Simulation summary

Compound & Space group & Case & Theory & Remark & Result \\
\hline
SrMg$_2$In & F$\bar{4}$3m & - & DFT-HSE06 & - & longitudinal sound speed in the polycrystalline material 3.822 km s⁻¹; transverse wave speed c$_T$ in a polycrystalline solid 2.165 km s⁻¹; Debye temperature from elastic wave velocities 237.9 K \\
La$_3$Rh$_2$Zn$_2$Si$_4$ & Immm & - & DFT-r2SCAN & - & Drude plasma energy ħΩ_p 3.03 eV; square root of the mean-square Fermi velocity 3.76 ×10⁵ m/s; ρλ 22.0 ×10⁻¹⁶ Ω m²; minimum unscreened plasma frequency 2.65 eV; largest principal plasma frequency 3.37 eV; product of resistivity and electron mean free path along the most favourable axis 17.7 ×10⁻¹⁶ Ω m² \\
pyrite-type SiN$_2$ & - & uniaxial strain ε = +2% along [111] & DFT-PBEsol & - & lowest q = 0 optical phonon frequency ν$_{opt}$ (minus sign if imaginary) 396.9 1/cm; average high-frequency dielectric constant 5.642; long-wavelength index of refraction (isotropic average) 2.375; extraordinary minus ordinary refractive index 0.030 \\
CaCuZn2 & Cmcm & - & DFT-r2SCAN & - & bulk modulus B 48 GPa \\
SrAuAl$_4$Ge$_2$(10$\bar{1}$1) slab & R$\bar{3}$m & terminated by half a plane of Sr, with Al beneath & DFT-r2SCAN & - & work function 3.38 eV \\
A15 Mo$_3$Al & - & - & DFT-PBEsol & doubtful: the average over energy may be far from the value at the Fermi level itself, and can even change the other way & density of states within about 0.2 eV of the Fermi energy 0.435 states/eV per atom \\
AcH$_2$At & P$\bar{3}$m1 & - & r²SCAN+rVV10 & - & valence-band separation E$_{v1}$ − E$_{v2}$ 0.00 eV \\
Sc$_2$Zr$_3$Zn$_2$ & R3m & - & DFT-r2SCAN & - & D(E$_F$) 0.30 per eV per atom \\
GeSi7O16 & P3121 & O 1s core level & DFT-HSE06 & - & E$_B$ referred to the valence-band maximum (VBM) 527.76 eV \\
ZrTi3 & Cmcm & - & DFT-r2SCAN & - & modulus of elasticity in shear 45.5 GPa; elastic modulus (E) 120 GPa; negative ratio of transverse to axial strain 0.32; volumetric mass density 5.16 g/cm³; modulus of hydrostatic compression 108 GPa; universal elastic anisotropy index 0.04 \\
Y$_6$FeTe$_2$ & P$\bar{6}$2m & - & r²SCAN+rVV10 & - & calculated electronic band gap 0.00 eV \\
Al$_2$GeSe & I$\bar{4}$2d & F at the Se position (FSe) & DD-RSH-CAM & - & transition level ε(+/−) measured from the VBM 1.18 eV; transition level ε(+/−) measured down from the CBM 0.71 eV \\
orthorhombic sodium tetrafluoroborate & - & - & DFT-r2SCAN & - & static ε$_r$ 4.1 \\
Tl$_3$Cu$_3$Ta$_2$S$_8$ & C2 & N at the S position (NS), growth environment most conducive to this defect, lattice site 4c (0.17, 1.0, 0.93) & r²SCAN+rVV10 with HSE06 band edges & further charges may be stable & formation energy in the +1 charge state with the Fermi level at the valence band maximum 3.46 eV; formation energy in the 0 charge state with the Fermi level at the valence band maximum 2.77 eV; formation energy in the -1 charge state with the Fermi level at the valence band maximum 3.20 eV \\
SrCo$_2$Ga & P6$_3$/mmc & - & DFT-r2SCAN & - & real permittivity ε′ at 633 nm -2.1; imaginary dielectric function ε$_2$(633 nm) 11 \\
Y$_5$SnTe$_4$ & I4/m & - & RPBE & - & ΔE_N (RPBE) -0.13 eV \\